Computed values

DFT (LDA) gives a neutral Te-on-Bi antisite (site 1 of 2) in InBi4Te7 (space group P-3m1) (36-atom cell) (remark: doubtful: the average over energy may be far from the value at the Fermi level itself, and can even change the other way) a near-Fermi-level density of states (DOS, window half-width ≈ 0.4 eV) of 0.225 states/eV per atom.

DFT-r2SCAN predicts that MgSc5S6 (space group C2/m) has a VLT (10 nm film) of 81 %, a bandwidth of hyperbolic dispersion of 0.00 eV and an average imaginary part of the interband relative permittivity (800–2500 nm) of 28.

r²SCAN+rVV10 gives Fm-3m SnF3(110) on I-42d CuGaSe2(101) a work of separation of 0.424 J/m^2, a minimum distance across the interface d_min of 1.94 Å and an interfacial dipole energy of 0.447 eV.

DFT-r2SCAN gives MgTi4GaC2 (space group P-6m2) a Vzz(Mg) of -2.22 ×10²¹ V/m², a Mg quadrupolar asymmetry parameter ηQ of 0.00, a Mg quadrupolar coupling constant CQ (absolute value) of 10.7 MHz, a highest NQR transition frequency for Mg of 3.20 MHz, a Vzz(Ga) of -16.0 ×10²¹ V/m² and a Ga quadrupolar asymmetry parameter ηQ of 0.00.

DFT-r2SCAN gives RuCo2AgCu4 (space group R-3m) a volumetric mass density of 9.629 g/cc, an average nearest-neighbor distance ⟨dNN⟩ of 2.486 Å, a cell length a of 4.127 Å, a c-axis lattice parameter of 20.38 Å and an average of the 14 shortest interatomic distances from the Co site of 2.704 Å.

DFT-r2SCAN gives glassy Mo0.72B0.28 (remark: a learned potential made the glass) a specific mass of 9.06 g/cc.

optB88-vdW gives Ag2Zn (space group I4/mmm) (+2.4% biaxial strain in the (100) plane, other dimensions held) (remark: doubtful: the differences between the cells may be largely numerical noise or rounding) a softest optical mode frequency at q = 0 (negative if unstable) of 68.91 cm^-1.

DFT-r2SCAN gives Dy2AlGe2 (space group P4/mbm) a shear modulus of 55.9 GPa, a tensile modulus of 138 GPa, a Poisson's ratio (μ) of 0.24, a volumetric mass density of 7.93 g/cc, a bulk modulus under hydrostatic loading of 86.9 GPa and a universal anisotropy index A^U of 0.75.

DFT-r2SCAN predicts that SrSc2Mg9 (space group R-3m) has a saturation magnetization of 0.028 T and a degree of spin polarisation at the Fermi energy of 13 %.

HISS gives In2Al5As6Sb (space group R3m) a calculated band gap of 0.60 eV.

DFT-PBEsol gives MgRhF6 (space group R-3) a volume of 12.6 A^3/atom.

r²SCAN+rVV10 predicts that C10H10N2NiS8 (space group P2_1/c) has an effective hole mass parallel to b of 0.31 m₀ and a c-axis hole mass mh,c of 1.5 m₀.

DFT-r2SCAN gives Zr5Ge2Te2 (space group Cmce) a shear modulus of 57 GPa and a tensile modulus of 145 GPa.

r²SCAN+rVV10 predicts that C10H10Br6N2O2U (space group P-1) has an occupation n_4p per Br atom of 5.3 and a normalized first moment of the occupied Br 4p projected density of states about the VBM of -0.96 eV.

MACE-MPA-0 (machine-learned potential) gives Pb4GeSi7 (space group P3m1) (at 8 GPa) a volume of 23.5 A^3/atom.

DFT-r2SCAN gives CuAl2Cr3S8 (space group R3m) (at 600 K) a lattice thermal conductivity κL in the a direction of 5.6 W/(m·K), a b-axis lattice thermal conductivity of 5.6 W/(m·K) and a c-axis lattice thermal conductivity of 5.2 W/(m·K).

DFT-r2SCAN predicts that CaFeAsF (space group P4/nmm) (at 600 K) has a lattice thermal conductivity κL in the a direction of 4.0 W/(m·K), a b-axis lattice thermal conductivity of 4.0 W/(m·K) and a c-axis lattice thermal conductivity of 1.8 W/(m·K).

optB88-vdW predicts that ScAlN2 (space group R3m) has a calculated band gap of 2.76 eV.

DFT-r2SCAN predicts that NiPd4AlP (space group P4/mmm) has an average QTAIM charge of Ni of -0.07 e, an average QTAIM charge of Pd of -0.45 e, an average QTAIM charge of Al of 1.88 e and an average QTAIM charge of P of -0.02 e.

r²SCAN+rVV10 predicts that the PrCd(100)/SrO2(001) interface has a minimum distance across the interface d_min of 2.38 Å and an interfacial dipole energy of 1.19 eV.

r²SCAN+rVV10 predicts that R-3m B6O(0001) on Cmc21 Si2N2O(110) has a work of separation of 2.78 J/m^2, a minimum distance across the interface d_min of 1.50 Å and an interfacial dipole energy of 0.25 eV.

DFT-r2SCAN predicts that Hf3Ti2As3 (space group P63/mcm) has a formation enthalpy of -0.95 eV/atom.

DFT-r2SCAN predicts that Cs4GaAlSb2Te2 (space group C2) has a volumetric mass density of 4.22 g/cc, a formation energy ΔEcp relative to the most competing phases of 24 meV per atom and a cohesion energy of 2.70 eV/atom.

DFT-r2SCAN gives Y2Au3Al4Si2 (space group Cmmm) a D(EF) of 0.29 per eV per atom.

r²SCAN+rVV10 gives the HfSe2S(100) surface (space group P2_1/m) (terminated by Se over Hf) a γ_surf of 0.35 J/m^2.

r²SCAN with HSE06 band edges gives In on Ag's site in AgAuIn2O4 (space group P-6m2) (in equilibrium with the phases into which the crystal would decompose) (remark: further charges may be stable) a formation energy with the Fermi level at midgap of 3.41 eV.

DFT-PBEsol gives AlB2-type HfB2 (space group P6/mmm) (+2.25% biaxial strain in the (10-10) plane) a softest optical mode frequency at q = 0 (negative if unstable) of 412.6 cm^-1.

DFT-r2SCAN gives YbCu2 (space group Imma) a frequency-pressure slope of the highest phonon mode of 4.2 cm-1/GPa, a Gruneisen parameter of the highest phonon mode of 1.67, a minimum phonon Gruneisen parameter with a low-frequency cutoff of 50 cm-1 of 0.6 and a bulk modulus B of 77 GPa.

DFT-r2SCAN predicts that NiTaO4 (space group F222) (on the lattice of FeTaO4) has a magnetization M of 0.00 μB per atom.

r²SCAN with HSE06 band edges gives C_P in RhSbP (space group P2_1/c) (in the growth that favours it most) a formation energy with the Fermi level at midgap of 3.39 eV.

LAK gives Tb3Fe5O12 (space group Ia-3d) a K0 of 161 GPa.

DFT (LDA) gives the Sc5Pd4Pt5ZnSn4(211) surface (space group I-4) a γ_surf of 1.52 J/m^2.